| compound | symmetry | system | functional | result |
|---|---|---|---|---|
| orthorhombic Y-Ni-Ga compound Y5NiGa2 | Pbam, orthorhombic | - | r2SCAN | EFG Vzz (Ni) -3.99 ×10²¹ V/m²; electric field gradient asymmetry η at the nickel nucleus 0.10; magnitude of e²qQ/h at the Ni site 15.6 MHz; highest NQR transition frequency for Ni 7.83 MHz; EFG Vzz (Ga) 6.33 ×10²¹ V/m²; electric field gradient asymmetry η at the gallium nucleus 0.05 |
| orthorhombic potassium lithium tin telluride (K2Li2SnTe4) | Fmm2, orthorhombic | (001) biaxial strain, ε = +1.2% | HISS | theoretical electronic band gap 2.04 eV |
| film of CuZn(110) on TaN-terminated Ta2N(10−11) | - | - | r2SCAN+rVV10 | ideal work of separation 2.47 J m-2; work of adhesion (lesser of the work of separation and twice the metal surface energy) 2.47 J m-2; wetting angle 58 degrees; interfacial distance 1.91 angstrom |
| Pt2Ga2Al | P-3m1 | (0001) surface, 10.3 Å film | HSE06 | DOS near EF (about ±0.2 eV) 0.149 states/eV per atom |
| hexagonal W-Al compound WAl5 | P6322, hexagonal | - | PBEsol + spin-orbit coupling | ħω_max 51 meV |
| rhombohedral tin silicide (Sn2Si5) | R3m, rhombohedral | - | PBEsol | D_calc 3.763 g/cm³; average nearest-neighbour interatomic distance 2.422 angstrom; unit cell dimension a 4.064 angstrom; c-axis lattice parameter 69.92 angstrom; avg. NN distance at the Sn site (4 neighbors) 2.576 angstrom |
| non-crystalline SiLaOx (Si:La = 74:26) | - | - | a learned potential | mass density ρm 3.324 g/cm³; number density (ρN) 66.20 atoms/nm³; average cation coordination number 4.724 |
| rhombohedral KBaYB6O12 | R3, rhombohedral | - | r2SCAN | shear modulus μ 26 GPa; elastic modulus (E) 66 GPa |
| tetragonal Pt-Cu-Zn compound Pt4Cu3Zn | I4/mmm, tetragonal | - | r2SCAN | imaginary part of the interband dielectric function at 3 eV 14; imaginary part of the interband dielectric function at 5 eV 5.5 |
| rhombohedral MgZn3S2Te2 | R3m, rhombohedral | lattice parameters set to CdZn3S2Te2 values | SCAN0 | theoretical electronic band gap 2.29 eV |
| triclinic C14H30CuN8O2S2 | P-1, triclinic | - | HSE06 | theoretical electronic band gap 3.47 eV |
| Ta4NbW3 | Pmmm | - | r2SCAN | volume per atom 17.1 Å3/atom |
| IrIn6 | P4/mmm | -3% biaxial strain in the (110) plane | HSE06 | theoretical electronic band gap 0.00 eV |
| Mg3SeS2 | Cmcm | - | r2SCAN+D4 | εs 13.6 |
| tetragonal Ag4TeO5 | I4/m, tetragonal | - | r2SCAN shifted to the HSE06 gap | static refractive index n(0) 2.67; high-frequency dielectric constant 7.12; refractive index at a wavelength of 589 nm 2.66; optical anisotropy Δn in the long-wavelength limit 0.009; Δn at 589 nm 0.616; direct optical absorption onset E_onset at 1 μm⁻¹ 1.01 eV |
| trigonal thorium copper phosphide (ThCu2P2) | P-3m1, trigonal | - | r2SCAN | band center ε_3p − E_VBM of occupied P states -3.51 eV |